Q: What does PBEsol+DMFT give for V2AlC MAX phase (P63/mmc)?
A: The Sommerfeld coefficient is 7.368 mJ/(mol K²).
In experiments on V2AlC (P63/mmc), the Sommerfeld coefficient is 9.08 mJ/(mol K²) (MAX phase, low-temperature heat capacity).

Q: What does PBEsol+DMFT give for Co5B2 (Cmmm)?
A: The Sommerfeld coefficient is 51.282 mJ/(mol K²).

Task: estimate the PBEsol+DMFT result for TaMoN (P4/nmm).
Answer: Sommerfeld coefficient 1.794 mJ/(mol K²)

Task: estimate the PBEsol+DMFT result for ZrWMoN2 (Cc).
Answer: Sommerfeld coefficient 4.625 mJ/(mol K²)